Calculated properties

compound, symmetry, functional, result
Ru2Ni3Cu2, R3m, PBEsol+DMFT, electronic heat capacity coefficient γ 34.041 mJ/(mol K²)
EuKGeSe4, P21/m, r²SCAN+rVV10, energy above hull 13 meV/atom; cohesive energy 3.79 eV/atom; states at Fermi level 0.58 per eV per atom; unenhanced Sommerfeld coefficient 9.59 mJ/(mol K²); density 4.89 g/cm³